tetragonal Bi<sub>2</sub>MgPd<sub>2</sub>Ti [I-42d, tetragonal]
functional: r2SCAN shifted to the HSE06 gap + SOC
ordinary index n<sub>o</sub> at 589 nm (E ⊥ c): 4.04
real part of the refractive index for E ∥ c at 589 nm: 4.05

triclinic C<sub>32</sub>H<sub>26</sub>O<sub>2</sub> [P-1, triclinic]
functional: r2SCAN+rVV10 shifted to the HSE06 gap
n (λ = 589 nm, E at 42° to c): 1.70
n(589 nm) at 42° from the b axis: 2.11
refractive index at 589 nm for light polarized at 39° to a: 3.51

PrH2I [R-3m, rhombohedral]
functional: r2SCAN+rVV10 shifted to the HSE06 gap
ordinary index n<sub>o</sub> at 589 nm (E ⊥ c): 2.62
real part of the refractive index for E ∥ c at 589 nm: 2.46

CsCeSn2Cl8 [P-1, triclinic]
functional: r2SCAN+U shifted to the HSE06 gap
refractive index at 589 nm for light polarized at 42° to a: 1.70
n (λ = 589 nm, E at 19° to c): 1.75
n(589 nm) at 41° from the b axis: 1.77

triclinic Ca<sub>2</sub>Cu<sub>2</sub>GaLaO<sub>7</sub> [P1, triclinic]
functional: r2SCAN shifted to the HSE06 gap
refractive index along c* at a wavelength of 589 nm: 1.98
refractive index at 589 nm for light polarized at 8° to a: 2.43
n(589 nm) at 7° from the b axis: 2.47

K2TlSmI6 [R3]
functional: r2SCAN+rVV10 shifted to the HSE06 gap
ordinary index n<sub>o</sub> at 589 nm (E ⊥ c): 2.04
real part of the refractive index for E ∥ c at 589 nm: 2.03

monoclinic BrLiO<sub>2</sub>Po [P2<sub>1</sub>/m, monoclinic]
functional: r2SCAN shifted to the HSE06 gap
n (λ = 589 nm, E at 36° to c): 2.13
refractive index at 589 nm for light polarized at 36° to a: 2.23
refractive index along the b axis at 589 nm: 2.24

Pb4RhSb3O13 [R3m]
functional: r2SCAN shifted to the HSE06 gap
ordinary index n<sub>o</sub> at 589 nm (E ⊥ c): 2.42
real part of the refractive index for E ∥ c at 589 nm: 2.46

monoclinic CrMgO<sub>6</sub>Pu [P2<sub>1</sub>/c, monoclinic]
functional: r2SCAN shifted to the HSE06 gap
refractive index along the b axis at 589 nm: 2.33
n (λ = 589 nm, E at 38° to c): 2.50
refractive index at 589 nm for light polarized at 34° to a: 2.71

BaAcF5 [C2/c]
functional: r2SCAN shifted to the HSE06 gap
refractive index at 589 nm for light polarized at 37° to a: 1.55
refractive index along the b axis at 589 nm: 1.56
n (λ = 589 nm, E at 40° to c): 1.56

CsY(BH4)4 [I41/a]
functional: r2SCAN shifted to the HSE06 gap
ordinary index n<sub>o</sub> at 589 nm (E ⊥ c): 1.58
real part of the refractive index for E ∥ c at 589 nm: 1.57

monoclinic CaO<sub>5</sub>TiV [C2/c, monoclinic]
functional: r2SCAN+U shifted to the HSE06 gap
index of refraction for 589 nm light polarized perpendicular to the bc-plane: 2.22
refractive index along the b axis at 589 nm: 2.34
real part of the refractive index for E ∥ c at 589 nm: 2.37

triclinic I<sub>2</sub>NbS<sub>2</sub> [P-1, triclinic]
functional: r2SCAN+rVV10 shifted to the HSE06 gap
n (λ = 589 nm, E at 17° to c): 2.57
refractive index at 589 nm for light polarized at 29° to a: 2.86
n(589 nm) at 58° from the b axis: 2.90

SrY2F8 [C2]
functional: r2SCAN shifted to the HSE06 gap
589 nm index of refraction with vibration direction nearly normal to (001): 1.54
refractive index at 589 nm for light polarized at 6° to a: 1.55
refractive index along the b axis at 589 nm: 1.55

monoclinic BLiN<sub>2</sub>Na<sub>2</sub> [C2/m, monoclinic]
functional: r2SCAN shifted to the HSE06 gap
refractive index along the b axis at 589 nm: 1.74
589 nm index of refraction with vibration direction nearly normal to (001): 1.81
refractive index at 589 nm for light polarized at 8° to a: 1.97

orthorhombic CsLi<sub>3</sub>S<sub>5</sub>Y<sub>2</sub> [Cmcm, orthorhombic]
functional: r2SCAN shifted to the HSE06 gap
refractive index n along [100] at λ = 589 nm: 2.23
refractive index along the b axis at 589 nm: 2.17
real part of the refractive index for E ∥ c at 589 nm: 2.26

MgZnO2 [Pmc21]
functional: r2SCAN shifted to the HSE06 gap
refractive index n along [100] at λ = 589 nm: 1.80
refractive index along the b axis at 589 nm: 1.79
real part of the refractive index for E ∥ c at 589 nm: 1.81

monoclinic CsMoRbS<sub>2</sub>Se [C2/m, monoclinic]
functional: r2SCAN+rVV10 shifted to the HSE06 gap
refractive index along the b axis at 589 nm: 2.02
refractive index at 589 nm for light polarized at 20° to a: 2.24
n (λ = 589 nm, E at 57° to c): 3.35

CaSbF6 [R-3]
functional: r2SCAN shifted to the HSE06 gap
ordinary index n<sub>o</sub> at 589 nm (E ⊥ c): 1.26
real part of the refractive index for E ∥ c at 589 nm: 1.25

rhombohedral Cl<sub>6</sub>Na<sub>2</sub>RbU [R3, rhombohedral]
functional: r2SCAN+U shifted to the HSE06 gap
ordinary index n<sub>o</sub> at 589 nm (E ⊥ c): 1.69
real part of the refractive index for E ∥ c at 589 nm: 1.68

monoclinic HgP<sub>2</sub> [P2<sub>1</sub>/c, monoclinic]
functional: r2SCAN shifted to the HSE06 gap
real part of the refractive index for E ∥ c at 589 nm: 3.31
refractive index along the b axis at 589 nm: 3.81
index of refraction for 589 nm light polarized perpendicular to the bc-plane: 4.04

monoclinic Ag<sub>2</sub>Cs<sub>2</sub>Se<sub>4</sub>Th [C2/m, monoclinic]
functional: r2SCAN+rVV10 shifted to the HSE06 gap
refractive index along c* at a wavelength of 589 nm: 2.48
refractive index along the b axis at 589 nm: 2.64
refractive index n along [100] at λ = 589 nm: 2.70

monoclinic Cs<sub>2</sub>HfTe<sub>6</sub>Tm<sub>2</sub> [C2/m, monoclinic]
functional: r2SCAN+rVV10 shifted to the HSE06 gap
refractive index along c* at a wavelength of 589 nm: 2.69
refractive index n along [100] at λ = 589 nm: 3.44
refractive index along the b axis at 589 nm: 3.49

KYb(SO4)2 [P-1]
functional: r2SCAN shifted to the HSE06 gap
n(589 nm) at 17° from the b axis: 1.60
n (λ = 589 nm, E at 38° to c): 1.63
refractive index at 589 nm for light polarized at 32° to a: 1.65